Simulation summary

[r2SCAN+rVV10] Im-3m W(110) on P42/mnm GeO2(100) (remark: this method failed a lab check: work of separation): work of separation W_sep = 3.08 J m⁻²
[r2SCAN meta-GGA] GdNiC2 in Amm2, no. 38: K_0 = 161 GPa